Computed values

KTlCu2Br4 (I222) by DFT-HSE06 -> conventional cell volume (Z = 2) 523.3 Å³
monoclinic BaCuB<sub>2</sub>O<sub>5</sub> (C2) by DFT-r2SCAN -> conventional cell volume 236.9 Å³, number of atoms in the cell 18
monoclinic RhIrP<sub>6</sub> (C2/m) by DFT-r2SCAN -> conventional cell volume 518.7 Å³, number of atoms in the cell 32, volume per atom 16.21 Å³
rhombohedral W<sub>2</sub>MoRh (R-3m) by MACE-MPA-0 (machine-learned potential) -> conventional cell volume (hexagonal axes) 188.7 Å³, number of formula units Z 3
tetragonal SmCuAsO (P4/nmm) by DFT-HSE06 -> conventional cell volume (Z = 2) 135.8 Å³
monoclinic LaIn<sub>3</sub>S<sub>6</sub> (P2<sub>1</sub>/m) by DFT-r2SCAN -> conventional cell volume (20 atoms) 452.6 Å³
anatase-type ZrO<sub>2</sub> by SCAN -> conventional cell volume (Z = 4) 171.9 Å³
tetragonal MgGa<sub>2</sub>Ge (P4/mmm) by PBEsol+D3(BJ) -> conventional cell volume (4 atoms) 68.61 Å³, volume per atom 17.15 Å³